First-principles data

With TPSS, we obtain for rock-salt titanium(IV) carbide a DOS near E<sub>F</sub> (about ±0.4 eV) of 0.154 states/eV per atom.